First-principles data

V3Mn2Ru [No. 123] by r2SCAN meta-GGA -> states at the Fermi level per eV per atom of its element (V 3d) 0.66, states at the Fermi level per eV per atom of its element (Mn 3d) 0.33, states at the Fermi level per eV per atom of its element (Ru 4d) 0.58
NdIr4B4 [No. 86] by r2SCAN meta-GGA -> nearest neighbours (B–B) 1.86 Å, nearest neighbours (Ir–B) 2.09 Å, nearest neighbours (Nd–B) 2.91 Å
Na14Mg2Te9 [No. 147], Pr(Na), Wyckoff position 6g (0.02, 0.35, 0.09) by r2SCAN+rVV10 with HSE06 band edges (remark: further charges may be stable; 4f levels left out) -> transition level above valence band (+2/+1) 2.08 eV, transition level below conduction band (+2/+1) 0.94 eV, transition level above valence band (+1/0) 2.85 eV, transition level below conduction band (+1/0) 0.17 eV
MnAu3 [No. 123] by r2SCAN meta-GGA -> interband ε2 (3 eV) 9.1, interband ε2 (5 eV) 6.3
SiGe3Te4I4 [P1] by BEEF-vdW -> formation energy -0.25 eV per atom
Na9GdGe4S12 [C2] by r2SCAN meta-GGA -> energy above hull 0.0 meV/atom, cohesive energy 3.70 eV/atom, density 2.97 g/cm³
C8H16CuN4O2 [No. 2] by r2SCAN+rVV10 -> hole mass (at 18° from b) 22 m_e, hole mass (at 18° from the normal to the bc plane) 39 m_e
magnesium hexafluorostannate [No. 225] by r2SCAN + spin-orbit coupling -> valence split off energy 0.033 eV, valence spin splitting 0.00 meV, valence spin splitting coefficient α 0.00 eV Å, conduction spin splitting 0.00 meV, conduction spin splitting coefficient α 0.00 eV Å
Ca4SbS2 [Cmcm] by r2SCAN+rVV10 -> electron density of states mass 0.47 m_e, effective density of conduction states at 300 K 8.1e+18 per cm³, distance to the next conduction band of its spin 0.17 eV, hole mass 2.9 m_e, hole density of states mass 4.2 m_e, effective density of valence states at 300 K 2.2e+20 per cm³
Sc6As5Te [No. 12] by r2SCAN, with independent particles -> film's extinction coefficient k at 365 nm 2.09, film's refractive index n at 365 nm 2.97
a-ZnO–Al2O3–In2O3–ZrO2 (42.7 mol% ZnO, 16.7 mol% Al2O3, 16.7 mol% In2O3, 24 mol% ZrO2) by r2SCAN+rVV10 (remark: a learned potential made the glass) -> density 5.274 g/cm³, Young's modulus 109 GPa, mean coordination of the cations 5.04, mean bond length 2.023 Å, formation energy -2.48 eV/atom
Eu2(CN2)Cl2 [No. 12] by r2SCAN meta-GGA -> shear modulus 19.4 GPa, Young's modulus 51.2 GPa, Poisson ratio 0.32, density 4.80 g/cm³, hydrostatic bulk modulus 46.4 GPa, universal anisotropy index 0.67
VTi2Si3C6 [No. 156], at a pressure of 4 GPa by DFT (PBEsol) -> density of states within about 0.4 eV of the Fermi level 0.298 states/eV per atom
CrMoO4Cl [No. 12] by r2SCAN+U -> mean field temperature 39 K, Curie Weiss temperature 6.5 K, magnon bandwidth 12 meV, fastest magnon speed 2.7 km/s, slowest magnon speed 0.06 km/s
Bi3O4F [No. 166] by r2SCAN meta-GGA -> nearest neighbours (Bi–O) 2.12 Å, nearest neighbours (Bi–F) 2.80 Å
ekanite (Ca2ThSi8O20), V(O), on the crystallographic 16k site with (x, y, z) = (0.05, 0.25, 0.37) by HSE06 hybrid DFT (remark: further charges may be stable) -> transition level above valence band (+2/0) 2.78 eV, transition level below conduction band (+2/0) 4.01 eV
VWGe4 [No. 12] by PET-OMAD-S (machine-learned potential) (remark: without LO-TO splitting) -> highest zone-center phonon 266 cm⁻¹
BeGa2SnAs4 [No. 121], (1 0 2) slab by r2SCAN meta-GGA -> surface energy 0.80 J/m²
BaHf(BO3)2 [No. 167], Be(B) by HSE06 hybrid DFT -> transition level above valence band (+2/+1) 0.29 eV, transition level below conduction band (+2/+1) 6.30 eV, transition level above valence band (+1/-1) 0.95 eV, transition level below conduction band (+1/-1) 5.65 eV
Al2Ga2S5Se [C2], -0.75% biaxial strain in the (001) plane by SevenNet-l3i5 (machine-learned potential) -> volume 18.5 Å³ per atom
CaY4Pt5 [No. 123] by r2SCAN meta-GGA -> resistivity times mean free path along worst axis 12.5 ×10⁻¹⁶ Ω m²
CdI [R-3m] by a fit to the RPA's screening (on r2SCAN's bands) -> inverse range of the screening 1.14 Å⁻¹
Na3NdSc2Te6 [No. 12], N(Te), Wyckoff position 8j (0.25, 0.18, 0.27) by DD-RSH-CAM (remark: 4f levels left out) -> transition level above valence band (0/-1) 0.02 eV, transition level below conduction band (0/-1) 1.79 eV
Rb2Na2ZrTe4 [No. 21] by r2SCAN+rVV10 -> band centre from the valence band top (filled shells, Te 5p) -1.49 eV